First-principles data

Calculations on Ta6Mo5Sb [#71] with r2SCAN yield a mean Bader effective charge Q_B of Ta of 0.61 e, a mean Bader effective charge Q_B of Mo of -0.54 e and a mean Bader effective charge Q_B of Sb of -0.96 e.